Calculated properties

* Mg5Ir6Sn [Cmmm]: r2SCAN E_above_hull 39 meV/atom, cohesive energy Ec 4.92 eV per atom, density of states at the Fermi level 0.36 per eV per atom, unenhanced Sommerfeld coefficient γ 10.1 mJ/(mol K²), crystal density 12.82 g cm⁻³, spin-orbit-corrected formation energy per atom -0.346 eV per atom
* Li3VS4 [P-43m]: r2SCAN, harmonic, at constant volume r2SCAN harmonic phonon heat capacity at 298 K 168.8 J/(mol K)
* glassy silicon oxynitride (SiO1.286N0.476): r2SCAN+rVV10 (remark: a learned potential made the glass) vibrational entropy at 300 K 1.48 k_B per atom, ZPVE 107 meV/atom
* Ti5Mo3 [P4/mmm], -0.75% [001] uniaxial strain: PBEsol+DMFT linear specific heat coefficient γ 35.672 mJ/(mol K²)
* amorphous C-Si-H (31 at.% Si and 18 at.% H, balance C, ρ = 2.512 g/cm³): r2SCAN+rVV10 (remark: a learned potential made the glass) vibrational entropy at 300 K 0.966 k_B per atom, ZPVE 147 meV/atom
* glassy hafnium lanthanum aluminum oxynitride (Hf0.5La0.34Al0.16O1.251N0.333): r2SCAN+rVV10 (remark: a learned potential made the glass) vibrational entropy at 300 K 2.61 k_B per atom, ZPVE 64.6 meV/atom
* BaNi2AsP [I4mm]: r2SCAN E_above_hull 66 meV/atom, cohesive energy Ec 4.33 eV per atom, density of states at the Fermi level 0.69 per eV per atom, unenhanced Sommerfeld coefficient γ 8.15 mJ/(mol K²), crystal density 6.24 g cm⁻³
* IrAl3 [P4_2/mnm]: r2SCAN E_above_hull 133 meV/atom, cohesive energy Ec 5.08 eV per atom, density of states at the Fermi level 0.06 per eV per atom, unenhanced Sommerfeld coefficient γ 0.56 mJ/(mol K²), crystal density 6.62 g cm⁻³, spin-orbit-corrected formation energy per atom -0.596 eV per atom
* bulk CuZn: r2SCAN relative formation volume -3.83 %, formation enthalpy -20.8 kJ/mol, energy relative to competing phases -1.36 kJ/mol, elastic modulus (E) 101 GPa, bulk modulus 134 GPa, shear modulus G 37 GPa
* Ba2Rh5Ga4 [Fmmm]: r2SCAN E_above_hull 32 meV/atom, cohesive energy Ec 4.55 eV per atom, density of states at the Fermi level 0.45 per eV per atom, unenhanced Sommerfeld coefficient γ 11.7 mJ/(mol K²), crystal density 8.14 g cm⁻³
* Ba4TaAs4 [P4_2/nmc]: r2SCAN+rVV10 E_above_hull 56 meV/atom, cohesive energy Ec 4.44 eV per atom, density of states at the Fermi level 0.26 per eV per atom, unenhanced Sommerfeld coefficient γ 5.49 mJ/(mol K²), crystal density 5.56 g cm⁻³, spin-orbit-corrected formation energy per atom -1.167 eV per atom
* Ba2Ag3AuSb4 [P-4m2]: r2SCAN+rVV10 E_above_hull 24 meV/atom, cohesive energy Ec 3.48 eV per atom, density of states at the Fermi level 0.34 per eV per atom, unenhanced Sommerfeld coefficient γ 7.9 mJ/(mol K²), crystal density 7.98 g cm⁻³, spin-orbit-corrected formation energy per atom -0.587 eV per atom
* Hf4Fe3Al16 [P4/mmm]: r2SCAN E_above_hull 93 meV/atom, cohesive energy Ec 4.52 eV per atom, density of states at the Fermi level 0.30 per eV per atom, unenhanced Sommerfeld coefficient γ 16.1 mJ/(mol K²), crystal density 5.94 g cm⁻³, spin-orbit-corrected formation energy per atom -0.304 eV per atom
* TiW2AgAl5 [Fmm2]: PBEsol+DMFT linear specific heat coefficient γ 16.200 mJ/(mol K²)
* ZnIn [P21/m]: r2SCAN E_above_hull 48 meV/atom, cohesive energy Ec 1.90 eV per atom, density of states at the Fermi level 0.31 per eV per atom, unenhanced Sommerfeld coefficient γ 1.44 mJ/(mol K²), crystal density 7.20 g cm⁻³
* Ti3Ge [Cmcm]: r2SCAN E_above_hull 47 meV/atom, cohesive energy Ec 4.94 eV per atom, density of states at the Fermi level 0.61 per eV per atom, unenhanced Sommerfeld coefficient γ 5.76 mJ/(mol K²), crystal density 5.60 g cm⁻³